## AuIn2SnBi (P3m1), +3% biaxial strain in the (0001) plane
DFT-LDA results
calculated band gap: 0.00 eV

## Rb2LiUS4 (P2/m)
HSE results
calculated band gap: 2.34 eV